Calculated properties

formula	space group	system	method	remark	result
BaB₂S₄	R-3c, No. 167	-	r²SCAN+rVV10	-	heat capacity at constant volume (50 K) 46.9 J/(mol K); heat capacity at constant volume (100 K) 78.4 J/(mol K); heat capacity at constant volume (200 K) 114.8 J/(mol K); heat capacity at constant volume (298 K) 134.4 J/(mol K); heat capacity at constant volume (600 K) 160.3 J/(mol K); heat capacity at constant volume (1000 K) 168.7 J/(mol K)
Ir₃Co₄	I4/mmm, No. 139	-	PBEsol+DMFT	-	coefficient of the T-linear term in the electronic heat capacity 96.32 mJ/(mol K²)
La₆Ru₃Ag	P2₁/m, No. 11	-	DFT (r2SCAN)	-	E_above_hull 41 meV/atom; E_coh 4.80 eV atom⁻¹; density of states at the Fermi level 0.66 per eV per atom; unrenormalised electronic heat capacity coefficient 15.5 mJ/(mol K²); D_calc 7.08 g cm⁻³
HfMoGe	Pnma, No. 62	(001) face, t_film = 4.1 Å	PBEsol+DMFT	-	coefficient of the T-linear term in the electronic heat capacity 7.875 mJ/(mol K²)
perovskite RbPdF₃	-	-	DFT (r2SCAN)	-	50 K vibrational entropy 19.5 J/(mol K); 100 K vibrational entropy 59.5 J/(mol K); 200 K vibrational entropy 122.0 J/(mol K); 298 K vibrational entropy 165.5 J/(mol K); 600 K vibrational entropy 248.5 J/(mol K); 1000 K vibrational entropy 311.5 J/(mol K)
cubic antiperovskite Ca₃BiN	-	-	DFT (r2SCAN)	-	50 K vibrational entropy 17.5 J/(mol K); 100 K vibrational entropy 54.0 J/(mol K); 200 K vibrational entropy 115.5 J/(mol K); 298 K vibrational entropy 159.0 J/(mol K); 600 K vibrational entropy 242.0 J/(mol K); 1000 K vibrational entropy 304.5 J/(mol K)
Pt5Pd	P4/mmm	(110) surface, 3.9 Å film	PBEsol+DMFT	-	coefficient of the T-linear term in the electronic heat capacity 25.758 mJ/(mol K²)
LaNi₂Ga	R-3m, No. 166	-	DFT (r2SCAN)	-	E_above_hull 3 meV/atom; E_coh 4.53 eV atom⁻¹; density of states at the Fermi level 0.69 per eV per atom; unrenormalised electronic heat capacity coefficient 6.48 mJ/(mol K²); D_calc 7.43 g cm⁻³
amorphous W57Ti35Zn8	-	-	DFT (r2SCAN)	a learned potential made the glass; some cells are partly ordered	density of states at the Fermi level 0.82 per eV per atom; unrenormalised electronic heat capacity coefficient 2.3 ×10⁻⁴ k_B/K per atom
Mg8Rh2Au	C2/m	-	DFT (r2SCAN)	-	E_above_hull 26 meV/atom; E_coh 2.92 eV atom⁻¹; density of states at the Fermi level 0.33 per eV per atom; unrenormalised electronic heat capacity coefficient 8.6 mJ/(mol K²); D_calc 5.00 g cm⁻³; energy of formation including the spin-orbit interaction -0.377 eV atom⁻¹
Mg₁₂InGa₃	P4/mmm, No. 123	-	DFT (r2SCAN)	-	E_above_hull 35 meV/atom; E_coh 2.05 eV atom⁻¹; density of states at the Fermi level 0.38 per eV per atom; unrenormalised electronic heat capacity coefficient 14.2 mJ/(mol K²); D_calc 3.10 g cm⁻³
PbMgSeTe	R3m, No. 160	-	PET-OMAD-S (machine-learned potential)	-	absolute entropy at 298.15 K 180.48 J/(mol K)
ZrTiCu	-	(110) film, about 9 Å thick, with Li for the outermost Cu	PBEsol+DMFT	-	coefficient of the T-linear term in the electronic heat capacity 13.092 mJ/(mol K²)
MgAl₆SnSb₈	P-42m, No. 111	-	a learned potential, quasi-harmonic to first order, at constant pressure, without any electrons' part, on a structure that the potential relaxed and DFT didn't	-	heat capacity at constant pressure at 300 K by a learned potential 368 J/(mol K)
Fe3Sn2	R-3m	+1% uniaxial strain along [0001]	PBEsol+DMFT	-	coefficient of the T-linear term in the electronic heat capacity 122.30 mJ/(mol K²)
LiCuS2	Pnnm	element: Cu	harmonic phonons in HSE06 (as a correction to r²SCAN's)	-	upper edge divided by lower edge of the lowest-frequency gap in the HSE06 phonon spectrum (set to 1 without a gap) 1.08; ZPE (HSE06) 41.0 meV/atom; S_vib (298 K, HSE06) 113.2 J/(mol K); C_V (298 K, harmonic, HSE06) 89.2 J/(mol K); HSE06 Cu-projected mean phonon frequency 196 1/cm; ⟨F⟩_Cu (HSE06) 212 N/m
LaYAg₂	P4/mmm, No. 123	-	DFT (r2SCAN)	-	E_above_hull 22 meV/atom; E_coh 3.72 eV atom⁻¹; density of states at the Fermi level 0.65 per eV per atom; unrenormalised electronic heat capacity coefficient 6.12 mJ/(mol K²); D_calc 7.15 g cm⁻³
BaAu2GeS4	I222	-	r²SCAN+rVV10	-	50 K vibrational entropy 60.0 J/(mol K); 100 K vibrational entropy 128.0 J/(mol K); 200 K vibrational entropy 228.8 J/(mol K); 298 K vibrational entropy 299.2 J/(mol K); 600 K vibrational entropy 432.0 J/(mol K); 1000 K vibrational entropy 532.8 J/(mol K)
ZnGa₂Al	P4/mmm, No. 123	-	DFT (r2SCAN)	-	E_above_hull 101 meV/atom; E_coh 2.58 eV atom⁻¹; density of states at the Fermi level 0.34 per eV per atom; unrenormalised electronic heat capacity coefficient 3.24 mJ/(mol K²); D_calc 5.93 g cm⁻³
Mg2InGa	Fm-3m	-	DFT (r2SCAN)	-	E_above_hull 64 meV/atom; E_coh 2.26 eV atom⁻¹; density of states at the Fermi level 0.28 per eV per atom; unrenormalised electronic heat capacity coefficient 2.60 mJ/(mol K²); D_calc 4.64 g cm⁻³
Sr₂BiAs₂	P4/mbm, No. 127	-	r²SCAN+rVV10	-	E_above_hull 61 meV/atom; E_coh 3.49 eV atom⁻¹; density of states at the Fermi level 0.54 per eV per atom; unrenormalised electronic heat capacity coefficient 6.40 mJ/(mol K²); D_calc 6.25 g cm⁻³; energy of formation including the spin-orbit interaction -0.964 eV atom⁻¹
Ti₂TaPd₃	Cmmm, No. 65	-	DFT (r2SCAN)	-	E_above_hull 85 meV/atom; E_coh 5.37 eV atom⁻¹; density of states at the Fermi level 0.78 per eV per atom; unrenormalised electronic heat capacity coefficient 11.04 mJ/(mol K²); D_calc 10.57 g cm⁻³; energy of formation including the spin-orbit interaction -0.429 eV atom⁻¹
Cr3O4	I41/amd	-	r²SCAN+U	-	50 K vibrational entropy 4.9 J/(mol K); 100 K vibrational entropy 21.0 J/(mol K); 200 K vibrational entropy 67.2 J/(mol K); 298 K vibrational entropy 112.0 J/(mol K); 600 K vibrational entropy 214.9 J/(mol K); 1000 K vibrational entropy 299.6 J/(mol K)
Mg₃B₂N₄	Ccce, No. 68	-	PET-MAD, harmonic, on a structure that the potential relaxed and DFT didn't	-	ω_upper/ω_lower of the lowest phonon gap (MLIP, 1 if none) 1.11; E_ZP (ML potential) 97.4 meV/atom; harmonic lattice entropy at 298 K from ML force field phonons 133.2 J/(mol K)
La₃SbP	Pnma, No. 62	-	r²SCAN+rVV10	-	E_above_hull 32 meV/atom; E_coh 5.17 eV atom⁻¹; density of states at the Fermi level 0.51 per eV per atom; unrenormalised electronic heat capacity coefficient 6.05 mJ/(mol K²); D_calc 6.18 g cm⁻³; energy of formation including the spin-orbit interaction -1.364 eV atom⁻¹
GaSi₆₄	P-43m, No. 215	-	DFT (r2SCAN)	-	E_above_hull 48 meV/atom; E_coh 4.59 eV atom⁻¹; density of states at the Fermi level 0.11 per eV per atom; unrenormalised electronic heat capacity coefficient 16.9 mJ/(mol K²); D_calc 2.38 g cm⁻³
Gd₃Te₂Se₂	C2/m, No. 12	-	r²SCAN+rVV10	-	E_above_hull 4 meV/atom; E_coh 5.21 eV atom⁻¹; density of states at the Fermi level 0.31 per eV per atom; unrenormalised electronic heat capacity coefficient 5.18 mJ/(mol K²); D_calc 6.80 g cm⁻³; energy of formation including the spin-orbit interaction -1.882 eV atom⁻¹
Ti₆RhP₂	P-62m, No. 189	-	DFT (r2SCAN)	-	E_above_hull 102 meV/atom; E_coh 5.38 eV atom⁻¹; density of states at the Fermi level 0.89 per eV per atom; unrenormalised electronic heat capacity coefficient 18.90 mJ/(mol K²); D_calc 5.47 g cm⁻³
Nb₅Ni	Cmmm, No. 65	-	DFT (r2SCAN)	-	E_above_hull 81 meV/atom; E_coh 6.14 eV atom⁻¹; density of states at the Fermi level 0.90 per eV per atom; unrenormalised electronic heat capacity coefficient 12.66 mJ/(mol K²); D_calc 8.64 g cm⁻³
CoGa₂	Cmcm, No. 63	-	DFT (r2SCAN)	-	E_above_hull 68 meV/atom; E_coh 3.60 eV atom⁻¹; density of states at the Fermi level 0.27 per eV per atom; unrenormalised electronic heat capacity coefficient 1.92 mJ/(mol K²); D_calc 8.12 g cm⁻³
Ta₃FeCo₇Sn	R3m, No. 160	-	PBEsol+DMFT	-	coefficient of the T-linear term in the electronic heat capacity 60.40 mJ/(mol K²)
CaYPd₂	P4/mmm, No. 123	-	DFT (r2SCAN)	-	E_above_hull 26 meV/atom; E_coh 4.38 eV atom⁻¹; density of states at the Fermi level 0.46 per eV per atom; unrenormalised electronic heat capacity coefficient 4.32 mJ/(mol K²); D_calc 6.66 g cm⁻³